Calculated properties

BaCd2Sb2 (space group P-3m1) by r2SCANh -> conventional cell volume (Z = 1) 163.2 Å³
rhombohedral Se (space group R-3, #148) by GGA-PBE -> conventional cell volume (hexagonal axes) 594.7 Å³, number of atoms in the cell 18
Rb2Tl4O7 (space group P-31m) by r²SCAN -> conventional cell volume 224.4 Å³, number of atoms in the cell 13, volume per atom 17.26 Å³
tetragonal FPSrZn (space group P4/nmm, #129) by GGA-PBEsol -> conventional cell volume 141.7 Å³, number of formula units Z 2
tetragonal BaFeO4 (space group I41/a, #88) by r²SCAN -> conventional cell volume (Z = 4) 370.8 Å³, volume per atom 15.45 Å³
Al4ZrC4 (space group P-3m1) by PET-MAD-S 1.6 (machine-learned potential) -> conventional cell volume 213.3 Å³, number of atoms in the cell 18
scheelite-type BaMoO4 by r2SCANh -> conventional cell volume (24 atoms) 400.3 Å³
monoclinic Mg3O8Zn5 (space group Pm, #6) by GGA-PBE -> conventional cell volume 196.9 Å³, number of formula units Z 1
monoclinic CoGaSe3 (space group C2/c, #15) by r2SCAN+rVV10 -> conventional cell volume 2098 Å³, number of atoms in the cell 80
CsCeS2 (space group R-3m) by r²SCAN -> conventional cell volume (hexagonal axes) 385.6 Å³, number of formula units Z 3
cubic BHf2Ru6 (space group Fm-3m, #225) by HSE12 -> conventional cell volume (36 atoms) 503.6 Å³, volume per atom 13.99 Å³
orthorhombic BaBi2Ca4O2 (space group Pmm2, #25) by r²SCAN -> conventional cell volume 237.7 Å³, number of atoms in the cell 9
tetragonal In8IrLa2 (space group P4/mmm, #123) by optB88-vdW -> conventional cell volume (11 atoms) 285.9 Å³
tetragonal CdHg2Te4Zn (space group I-4, #82) by SOGGA -> conventional cell volume 515.8 Å³, number of formula units Z 2
orthorhombic Bi2Se3 (space group Pnma, #62) by GGA-PBE -> conventional cell volume 614.3 Å³, number of atoms in the cell 20
orthorhombic Ga2PdPt2ZnZr3 (space group Amm2, #38) by r²SCAN -> conventional cell volume (18 atoms) 313.7 Å³